r²SCAN, harmonic gives Li13W15N28 (P-3) a ratio of the lowest phonon gap's upper edge to its lower (1 if there is no gap) by r2SCAN of 1.02, a zero-point energy by r2SCAN of 74.9 meV per atom and a vibrational entropy at 298 K by r2SCAN of 907 J/(mol K).